With DFT-r2SCAN, we obtain for the (001) surface of ThZn4 (I4/mmm) (ending in half a plane of Zn over 2 Zn) a WF of 4.23 eV.
With DFT-r2SCAN, we obtain for a monoclinic Sn5Se4(010) slab (P2_1/c, #14) (slab thickness = 8.5 Å) a WF of 4.59 eV.
Calculations on a monoclinic NiNb2P(10-1) slab (P2_1/m, #11) (P-terminated, with Nb beneath) with DFT-r2SCAN yield a WF of 4.45 eV.
Calculations on an orthorhombic Cr4Zr2Si5(110) slab (Ibam, #72) (Si-terminated, with Si beneath) with DFT-r2SCAN yield a WF of 5.05 eV.
Calculations on a monoclinic Y4C7(010) slab (P2_1/c, #14) (terminated by a half-occupied layer of Y, with C beneath) with DFT-r2SCAN yield a WF of 2.80 eV.
With r²SCAN+rVV10, we obtain for a monoclinic PdBa8O2(110) slab (C2/m, #12) (Ba-terminated, with Ba and O beneath) a WF of 2.48 eV.
With r²SCAN+SOC, we obtain for the (110) surface of Ta5VMo4 (P4/mmm) (4.5 Å film) a WF of 4.52 eV.
With r²SCAN+rVV10, we obtain for a monoclinic Ba2TeSe5(110) slab (Cm, #8) (BaSe2-terminated, with Te beneath) a WF of 4.35 eV.
Calculations on a tetragonal Zn2PdNb(110) slab (P4/mmm, #123) (slab thickness = 6.1 Å) with DFT-PBEsol yield a WF of 4.46 eV.
Calculations on the (001) surface of MnP-type FeAs (Pnma) (ending in As over Fe) with DFT-r2SCAN yield a WF of 5.09 eV.
Calculations on a hexagonal Rh3Ni3MgP4(11-22) slab (P-6m2, #187) (NM calculation) with DFT-PBEsol yield a WF of 4.49 eV.
With DFT-r2SCAN, we obtain for the (0001) surface of Zr5Sn3 (P63/mcm) (ending in Zr3Sn3 over 2 Zr) a WF of 4.16 eV.
Calculations on the (001) face of orthorhombic ScSi (scandium monosilicide) (Pnma, #62) (slab thickness = 7.9 Å) with DFT-r2SCAN yield a WF of 3.92 eV.
With DFT-r2SCAN, we obtain for a sheet of VSe5 a WF of 4.49 eV.
With DFT-PBEsol, we obtain for an orthorhombic AgY2Se(001) slab (Cmcm, #63) (slab thickness = 8.3 Å) a WF of 3.33 eV.
With DFT-r2SCAN, we obtain for an orthorhombic Co6FeMn(001) slab (Amm2, #38) (MnCo3-terminated, with FeCo3 beneath) a WF of 4.81 eV.